Calculated properties

Li3CrF6 (Pna21) was studied in r²SCAN+U and HSE06, where its optical dielectric constant equals 2.14, its lattice contribution to the static dielectric constant equals 4.89, its refraction index equals 1.46, its n$_{max}$ − n$_{min}$ equals 0.030, its sub-gap reflectivity R equals 0.035 and its α$_{e}$ equals 6.51 Å³ per formula unit. Within r²SCAN and r²SCAN+rVV10, Ge$_{2}$S$_{3}$ (Pnma, orthorhombic) is found to have an optical dielectric constant of 8.95, a lattice contribution to the static dielectric constant of 7.31, a refraction index of 2.99, a n$_{max}$ − n$_{min}$ of 0.275, a sub-gap reflectivity R of 0.249 and an α$_{e}$ of 17.9 Å³ per formula unit. Experimentally, Ge2S3 (amorphous) has a refractive index of 2.3. Within r²SCAN, SrTa$_{2}$O$_{3}$(PO$_{4}$)$_{2}$ (R$\bar{3}$m, rhombohedral) (remark: has imaginary modes) is found to have an optical dielectric constant of 3.49, a refraction index of 1.87, a n$_{max}$ − n$_{min}$ of 0.084, a sub-gap reflectivity R of 0.092, an α$_{e}$ of 24.1 Å³ per formula unit and a maximum polar-mode LO frequency ω$_{LO}$ of 1222 cm⁻¹. Co(AsF3)2(AsF6)2 (P21/c) was studied in HSE, where its optical dielectric constant equals 2.13, its refraction index equals 1.46, its n$_{max}$ − n$_{min}$ equals 0.006, its sub-gap reflectivity R equals 0.035 and its α$_{e}$ equals 20.1 Å³ per formula unit. SrSb$_{2}$O$_{4}$ (C2/m, monoclinic) was studied in HSE, where its optical dielectric constant equals 3.88, its refraction index equals 1.97, its n$_{max}$ − n$_{min}$ equals 0.214, its sub-gap reflectivity R equals 0.107 and its α$_{e}$ equals 14.7 Å³ per formula unit. Within r²SCAN and r²SCAN+rVV10, 3BS (Pb$_{4}$O$_{2}$(SO$_{4}$)(OH)$_{2}$) is found to have an optical dielectric constant of 4.04, a lattice contribution to the static dielectric constant of 11.9, a refraction index of 2.01, a n$_{max}$ − n$_{min}$ of 0.127, a sub-gap reflectivity R of 0.113 and an α$_{e}$ of 27.3 Å³ per formula unit. As measured, it has a refractive index of 2.1 (powder). Ba2VS4 (P21/m) was studied in HSE, where its optical dielectric constant equals 5.20, its refraction index equals 2.28, its n$_{max}$ − n$_{min}$ equals 0.188, its sub-gap reflectivity R equals 0.152 and its α$_{e}$ equals 26.3 Å³ per formula unit. Within HSE, Mg$_{2}$CdTeSe$_{2}$ (Cmc2$_{1}$, orthorhombic) is found to have an optical dielectric constant of 5.07, a refraction index of 2.25, a n$_{max}$ − n$_{min}$ of 0.027, a sub-gap reflectivity R of 0.148 and an α$_{e}$ of 23.8 Å³ per formula unit. Within r²SCAN+U and HSE06, potassium manganese chloride (P4/mbm, tetragonal) is found to have an optical dielectric constant of 2.95, a lattice contribution to the static dielectric constant of 10.5, a refraction index of 1.72, a n$_{max}$ − n$_{min}$ of 0.005, a sub-gap reflectivity R of 0.070 and an α$_{e}$ of 11.8 Å³ per formula unit. C4H6CoO6 (P21/c) was studied in HSE, where its optical dielectric constant equals 2.59, its refraction index equals 1.61, its n$_{max}$ − n$_{min}$ equals 0.077, its sub-gap reflectivity R equals 0.055 and its α$_{e}$ equals 12.2 Å³ per formula unit. AuScO3 (Cmmm) was studied in HSE, where its optical dielectric constant equals 5.24, its refraction index equals 2.29, its n$_{max}$ − n$_{min}$ equals 0.322, its sub-gap reflectivity R equals 0.154 and its α$_{e}$ equals 8.99 Å³ per formula unit. Lu$_{2}$TiO$_{5}$ (C2/c, monoclinic) was studied in HSE, where its optical dielectric constant equals 4.28, its refraction index equals 2.07, its n$_{max}$ − n$_{min}$ equals 0.082, its sub-gap reflectivity R equals 0.121 and its α$_{e}$ equals 12.5 Å³ per formula unit. La$_{3}$BiS$_{6}$ (R$\bar{3}$, rhombohedral) was studied in HSE, where its optical dielectric constant equals 6.00, its refraction index equals 2.45, its n$_{max}$ − n$_{min}$ equals 0.094, its sub-gap reflectivity R equals 0.176 and its α$_{e}$ equals 43.8 Å³ per formula unit. Mg$_{10}$FeO$_{11}$ (P$\bar{1}$, triclinic) was studied in HSE, where its optical dielectric constant equals 3.12, its refraction index equals 1.77, its n$_{max}$ − n$_{min}$ equals 0.003, its sub-gap reflectivity R equals 0.077 and its α$_{e}$ equals 20.4 Å³ per formula unit. InGeS$_{3}$ (C2/m, monoclinic) was studied in r²SCAN and r²SCAN+rVV10, where its optical dielectric constant equals 7.03, its lattice contribution to the static dielectric constant equals 5.70, its refraction index equals 2.65, its n$_{max}$ − n$_{min}$ equals 0.229, its sub-gap reflectivity R equals 0.204 and its α$_{e}$ equals 18.0 Å³ per formula unit. CsC$_{2}$AsH$_{6}$Se$_{2}$ (C2/c, monoclinic) was studied in HSE, where its optical dielectric constant equals 3.11, its refraction index equals 1.76, its n$_{max}$ − n$_{min}$ equals 0.185, its sub-gap reflectivity R equals 0.076 and its α$_{e}$ equals 21.9 Å³ per formula unit.